Computed values

Calculations on a nanosheet of niobia (Nb2O5) (P21/m) (1L) with PET-OMat-S+D3(BJ) (machine-learned potential) yield a cleavage energy of 0.54 J/m2. With PBE+D3(BJ), we obtain for a nanosheet of Ga2TeSe (P-3m1) (number of layers: 3) a cleavage energy of 0.31 J/m2. Calculations on a nanosheet of tin tetrafluoride (SnF4) (I4/mmm) (number of layers: 2) with rev-vdW-DF2 yield a cleavage energy of 0.37 J/m2. Calculations on a nanosheet of NbWS2Se2 (Cm) (1L) with PBE+D3(BJ) yield a cleavage energy of 0.64 J/m2. Calculations on a nanosheet of W2SSe3 (P2/m) (number of layers: 2) with PBE+D3(BJ) yield a cleavage energy of 0.61 J/m2. With PBE+D3(BJ), we obtain for a nanosheet of ZrSeTe (P-3m1) (number of layers: 3) a cleavage energy of 0.51 J/m2. Calculations on a nanosheet of ZrSSe (P3m1) (1L) with LDA yield a cleavage energy of 0.26 J/m2. With PET-MAD-S 1.6+D3(BJ) (machine-learned potential), we obtain for a nanosheet of SnPtS4 (C2/m) (1L) a cleavage energy of 0.37 J/m2. With LDA, we obtain for a nanosheet of beta-gallium(II) telluride (number of layers: 2) a cleavage energy of 0.20 J/m2. With PBE+D3(BJ), we obtain for a nanosheet of BiSbS2I2 (Pmc21) (1L) a cleavage energy of 0.55 J/m2. With PET-OMat-S+D3(BJ) (machine-learned potential), we obtain for a nanosheet of CdSnS2 (R3m) (number of layers: 3) a cleavage energy of 0.33 J/m2. With PET-MAD-S 1.6+D3(BJ) (machine-learned potential), we obtain for a nanosheet of InGaO2 (R3m) (number of layers: 4) a cleavage energy of 0.63 J/m2. Calculations on a nanosheet of romarchite (stannous oxide) (number of layers: 3) with PBE+D3(BJ) yield a cleavage energy of 0.57 J/m2. With PBE+D3(BJ), we obtain for a nanosheet of SnSSe (P3m1) (number of layers: 4) a cleavage energy of 0.33 J/m2. Calculations on a nanosheet of HfZrTiSe6 (Cm) (number of layers: 2) with PBE+D3(BJ) yield a cleavage energy of 0.49 J/m2. Calculations on a nanosheet of Bi2OS2 (P4/nmm) (1L) with LDA yield a cleavage energy of 0.62 J/m2.